First-principles data

crystal, symmetry, method, remark, total magnetic moment [μB per formula unit]
orthorhombic Al4 Ce2 Ge1 Si1 Zn2, "Amm2, orthorhombic", PBEsol, another spin order may be lower, 0.82